Formula	Space group	Case	Functional	Remark	Result	measured
BaSb₂F₁₂	No. 2	H at an interstitial site, in the growth that favours it most	r2SCAN+rVV10 with HSE06 band edges	-	formation energy with the Fermi level at midgap -0.21 eV	-
calcium hafnium nitride (CaHfN₂)	No. 122	-	r2SCAN	-	minimum optical phonon frequency ω_min at the Γ point (imaginary modes negative) 170.5 1/cm; mean electronic dielectric constant ε∞ 5.341; static refractive index n(0) averaged over directions 2.311; ne − no 0.056	-
GaAl3Sb4	P-43m	-	r2SCAN+SOC	-	spin-orbit split-off energy 0.67 eV; valence-band spin splitting Δv 0.00 meV; conduction-band spin splitting 0.00 meV	-
Ca2Cu2O5	Pna21	-	r2SCAN	-	E_f -1.87 eV/atom	-
rubidium manganese chloride (RbMnCl₃)	No. 221	-	r2SCAN+U	-	E_above_hull 0.0 meV atom⁻¹; crystal density 3.14 g/cm^3	RbMnCl3 (hexagonal, hexagonal BaTiO3 type, P63/mmc): density 3.09 g/cm³ (pycnometry)
intermetallic V₂MoIr	No. 123	-	r2SCAN+SOC	-	volume per atom 13.9 A^3/atom	-
intermetallic PtCu₅Al₂	No. 55	-	r2SCAN	-	volume per atom 12.6 A^3/atom	-
Cd₂GeS₄	No. 121	-	r2SCAN+rVV10	-	E_above_hull 6 meV atom⁻¹; cohesive energy (E_coh) 3.34 eV/atom; crystal density 4.08 g/cm^3	-
CaLuCuZn₃As₄	No. 156	temperature: 900, bands: hse06, carriers: electrons, doping: 19	AMSET without the carriers' screening of phonons (r2SCAN's bands fitted to HSE06's, with spin-orbit coupling)	-	Fröhlich scattering rate for electrons in the pristine material at 900 K 130.3 per ps; n-type Seebeck coefficient S (10¹⁹ cm⁻³, 900 K, AMSET) -423 μV K⁻¹	-
Cu(HSeO₃)₂	No. 14	at 300 K	r2SCAN+rVV10	-	lattice thermal conductivity of a polycrystal with 100 nm grains 1.8 W/(m·K); CV/V 2.24 MJ/(m³ K)	-
titanium cobalt boride (Ti₃Co₅B₂)	No. 127	(310) face, Ti₂Co₂B₂-terminated, with Ti beneath	r2SCAN	-	work function 4.22 eV	-
intermetallic TbMn₆Sn₆	No. 191	-	r2SCAN	4f moments left out	logarithmic volume derivative of the magnetic moment 0.73; K 57.4 GPa	-
calcium nickel arsenide (Ca₂Ni₁₂As₇)	No. 174	-	PBEsol	-	electron-phonon resistivity at 300 K 87.0 uOhm cm	-
K2CdSnTeSeS2	P1	-	r2SCANh	-	calculated band gap 2.62 eV	-
intermetallic Pt₄CoNiCu₈	No. 10	-	SOGGA	-	density of electronic states g(E) within roughly 0.4 eV on either side of the Fermi level 0.625 states/eV per atom; electron spin polarization in an energy window around EF -35.27 %; largest single-site spin moment (m_max) 1.682 μ_B	-
GaSi₄C₄N	No. 160	-	HSEsol	-	total magnetic moment per atom 0.00 μB/atom	-
indium aluminum arsenide (In₃AlAs₄)	No. 215	As-on-In antisite defect	r2SCAN+rVV10 with HSE06 band edges	-	(+/2+) thermodynamic transition level above the valence band edge 0.34 eV; (+/2+) thermodynamic transition level below the conduction band edge 0.69 eV; (0/+) thermodynamic transition level above the valence band edge 0.74 eV; donor ionization energy (0/+) 0.29 eV	-
MgNiP₂O₇	No. 14	-	r2SCAN+U	-	calculated smallest direct gap 4.43 eV	-
La₆As₂PSb₃	No. 12	-	r2SCAN	-	minimum optical phonon frequency ω_min at the Γ point (imaginary modes negative) 78.49 1/cm	-
intermetallic La₂IrAl₃	No. 194	-	r2SCAN	-	bare conduction-electron plasma energy Ep 2.56 eV; smallest principal Drude plasma energy ħω_p 2.15 eV; energy of the lowest-lying plasmon 13.58 eV; total solar absorptance of an opaque surface 45 %; luminous transmittance of a 10 nm thick film 17 %; spectral extent of optical hyperbolicity 0.00 eV	-
rubidium sodium molybdenum oxide (RbNaMo₃O₁₀)	No. 62	-	r2SCAN	-	K/μ 1.95; longitudinal elastic wave velocity (vl) 3.96 km/s; transverse sound velocity 2.19 km/s; average sound velocity 2.44 km/s; Debye temperature θD 295 K; amorphous limit of the lattice thermal conductivity 0.76 W/(m·K)	-
manganese scandium chloride (MnScCl₅)	No. 15	-	HSE06	-	calculated smallest direct gap 4.66 eV	-
SbNS₂F₆	No. 12	at 3 GPa	HSE06+D3(BJ)	-	minimum optical phonon frequency ω_min at the Γ point (imaginary modes negative) 69.46 1/cm	-
palladium vanadium telluride (Pd₃VTe₄)	No. 215	-	r2SCAN+rVV10	-	Pd local moment 0.05 μ_B; V local moment 1.39 μ_B	-